| Crystal | Symmetry | Functional | Result |
|---|---|---|---|
| HfAgZn | P4/nmm | DFT-r2SCAN | principal component of the electric field gradient at the hafnium site 0.75 ×10²¹ V/m²; asymmetry parameter η of the Hf EFG tensor 0.00; absolute value of eQV_zz/h at the hafnium nucleus 61.2 MHz; highest NQR transition frequency for Hf 13.1 MHz; principal component of the electric field gradient at the silver site -1.23 ×10²¹ V/m²; asymmetry parameter η of the Ag EFG tensor 0.00 |
| FePt₃V₂ | Cmmm | DFT-r2SCAN | principal component of the electric field gradient at the vanadium site -1.98 ×10²¹ V/m²; asymmetry parameter η of the V EFG tensor 0.17; absolute value of eQV_zz/h at the vanadium nucleus 2.49 MHz; highest NQR transition frequency for V 0.531 MHz; principal component of the electric field gradient at the iron site 0.63 ×10²¹ V/m²; asymmetry parameter η of the Fe EFG tensor 0.86 |
| F₂O₆P₂Ti | P-3 | r2SCAN+rVV10 | bulk-to-shear modulus ratio 1.12; longitudinal sound velocity 4.85 km/s; transverse elastic wave velocity vt 3.10 km/s; average acoustic velocity 3.40 km/s; Debye temperature 434 K; κL,min 1.1 W m-1 K-1 |
| CrMnRu₄ | Amm2 | DFT-r2SCAN | worst-axis ρ0λ 18.6 ×10⁻¹⁶ Ω m² |